monoclinic AlB$_2$N$_3$ [Cm, monoclinic], at 2.5 GPa by rev-vdW-DF2 -> volume per atom 8.6 Å^3/atom
orthorhombic Y$_3$Pt$_2$Ga$_9$ [Immm, orthorhombic], (011) surface plane, terminated by Ga over Ga and Y by DFT (r2SCAN) -> work function φ 4.34 eV
cubic ordered Mg$_{0.25}$Cd$_{0.75}$Se [P$\bar{4}$3m, cubic], Cd-site Nd, under the most favorable growth conditions for the defect by r2SCAN+rVV10 with HSE06 band edges -> ΔH$_f$ (E$_F$ = E$_{VBM}$ + E$_g$/2) 0.72 eV
Rb3Nb5O14 [P31m] by DFT (r2SCAN) -> energy above hull (E$_{hull}$) 13 meV per atom, cohesive energy E$_c$ 6.15 eV/atom, ρ 4.73 g/cm^3
tetragonal RaAl$_2$Se$_4$ [I422, tetragonal] by r2SCAN+rVV10 -> V$_{zz}$(Se) -13.4 ×10²¹ V/m², EFG asymmetry parameter η at the Se site 0.35
cubic ordered Sr$_{0.5}$Ca$_{0.5}$Au [Fm$\bar{3}$m, cubic] by hybrid DFT (HSE06) -> calculated E$_g$ 0.00 eV
tetragonal Ga$_2$BiSb [I$\bar{4}$2d, tetragonal] by r2SCAN+rVV10 -> C$_{11}$ 77.4 GPa, C$_{12}$ 35.9 GPa, C$_{13}$ 36.4 GPa, C$_{33}$ 77.0 GPa, C$_{44}$ 38.4 GPa, C$_{66}$ 38.1 GPa
Sr6InCr(BO3)6 [R-3] by r2SCAN with spin–orbit coupling -> chromium orbital moment m$_{orb}$ for S ∥ c -0.025 μ_B, m$_L$(Cr) with spins along the a direction -0.025 μ_B
Hf3Pd4Si4 [Immm] by DFT-LDA -> calculated E$_g$ 0.00 eV
tetragonal ordered BeTe$_{0.75}$Se$_{0.25}$ [P$\bar{4}$m2, tetragonal], Be-site vanadium, Wyckoff position 2g (0, 0.5, 0.61) by r2SCAN with HSE06 band edges -> spectral width of the emission at T = 300 K (e⁻ capture, initial q = +1) 0.30 eV
rhombohedral NaLaBi$_2$O$_6$ [R3, rhombohedral] by DFT (r2SCAN) -> lowest zone-center optical phonon frequency (negative if imaginary) 103.1 1/cm, one-third of the trace of the high-frequency dielectric tensor 6.802, direction-averaged n(0) 2.608
orthorhombic CeMnON [Pmc2$_1$, orthorhombic] by DFT (r2SCAN) -> energy above hull (E$_{hull}$) 243 meV per atom, cohesive energy E$_c$ 5.55 eV/atom, ρ 6.43 g/cm^3
Nd$_2$O$_2$Se(0001) (P$\bar{3}$m1)/Ca$_3$GeO(110) (Imma) interface by r2SCAN+rVV10 -> work of separation per unit area 1.46 J m⁻², shortest nearest-neighbour distance across the interface 2.20 Å, interfacial dipole -0.95 eV
orthorhombic In$_2$AlN$_3$ [Cmc2$_1$, orthorhombic] by G₀W₀@r2SCAN, before the exciton -> calculated G0W0 band gap without excitonic effects 2.20 eV
orthorhombic Sc$_4$PtC$_2$ [Cmcm, orthorhombic] by DFT (r2SCAN) -> V$_{zz}$(C) 0.62 ×10²¹ V/m², EFG asymmetry parameter η at the C site 0.36
La4Ni3Si [Pmm2] by DFT (r2SCAN) -> mean Bader basin volume V$_{Bader}$ of La 24.9 Å3, mean Bader basin volume V$_{Bader}$ of Ni 20.5 Å3, mean Bader basin volume V$_{Bader}$ of Si 25.5 Å3